Calculated properties

Q: What does r2SCAN+rVV10 give for CsK2InAs2 (space group Ibam)?
A: The electron occupation of the 5p subshell per cesium atom is 5.9, the cesium 5p band centre (filled states only, valence band top at zero) is -9.64 eV, the electron occupation of the 3p subshell per potassium atom is 6.0, the potassium 3p band centre (filled states only, valence band top at zero) is -14.67 eV, the electron occupation of the 5s subshell per indium atom is 1.1 and the indium 5s band centre (filled states only, valence band top at zero) is -5.23 eV.

Q: What does r²SCAN give for monoclinic NiPtSb (space group P21/m, no. 11)?
A: The electron occupation of the 5p subshell per antimony atom is 3.4 and the occupied Sb 5p band center relative to the Fermi level is -5.10 eV.

Task: estimate the r2SCAN+rVV10 result for orthorhombic BaGd2Se4 (space group Pnma, no. 62).
Answer: electron occupation of the 5p subshell per barium atom 6.0, barium 5p band centre (filled states only, valence band top at zero) -12.47 eV, electron occupation of the 5d subshell per gadolinium atom 1.8, electron occupation of the 4f subshell per gadolinium atom 7.1, gadolinium 4f band centre (filled states only, valence band top at zero) -4.53 eV and electron occupation of the 4p subshell per selenium atom 4.9

Task: estimate the r2SCAN+U result for Ca2V(PO4)(P2O7) (space group P21/c).
Answer: electron occupation of the 3d subshell per vanadium atom 3.0, vanadium 3d band centre (filled states only, valence band top at zero) -1.98 eV, electron occupation of the 3p subshell per phosphorus atom 1.1, phosphorus 3p band centre (filled states only, valence band top at zero) -6.28 eV, electron occupation of the 2p subshell per oxygen atom 5.1 and oxygen 2p band centre (filled states only, valence band top at zero) -4.03 eV

Task: estimate the r2SCAN+rVV10 result for orthorhombic Ba4AlBi8 (space group Pmm2, no. 25).
Answer: electron occupation of the 5p subshell per barium atom 6.0, occupied Ba 5p band center relative to the Fermi level -13.97 eV, electron occupation of the 3p subshell per aluminum atom 2.1, electron occupation of the 6s subshell per bismuth atom 1.9, occupied Bi 6s band center relative to the Fermi level -10.71 eV and electron occupation of the 6p subshell per bismuth atom 3.7

Q: What does r2SCAN+rVV10 give for orthorhombic Sb3AsS6 (space group Pmc21, no. 26)?
A: The electron occupation of the 5s subshell per antimony atom is 1.9, the antimony 5s band centre (filled states only, valence band top at zero) is -8.08 eV, the electron occupation of the 5p subshell per antimony atom is 2.4, the electron occupation of the 4s subshell per arsenic atom is 1.9, the arsenic 4s band centre (filled states only, valence band top at zero) is -10.19 eV and the electron occupation of the 4p subshell per arsenic atom is 2.6.

Task: estimate the r²SCAN result for monoclinic Li3CeBi2S6 (space group C2/m, no. 12).
Answer: electron occupation of the 5d subshell per cerium atom 1.8, electron occupation of the 4f subshell per cerium atom 1.2, cerium 4f band centre (filled states only, valence band top at zero) -0.28 eV, electron occupation of the 6s subshell per bismuth atom 2.0, bismuth 6s band centre (filled states only, valence band top at zero) -10.97 eV and electron occupation of the 6p subshell per bismuth atom 2.1

Task: estimate the r²SCAN result for ilmenite-type ZnSnO3 (space group R-3, no. 148).
Answer: electron occupation of the 3d subshell per zinc atom 10, zinc 3d band centre (filled states only, valence band top at zero) -3.94 eV, electron occupation of the 5s subshell per tin atom 0.7, tin 5s band centre (filled states only, valence band top at zero) -6.21 eV, electron occupation of the 5p subshell per tin atom 0.9 and tin 5p band centre (filled states only, valence band top at zero) -3.68 eV